First-principles data

1. Re4FeAlB2 in P-6m2: r²SCAN net moment 0.00 μB/formula unit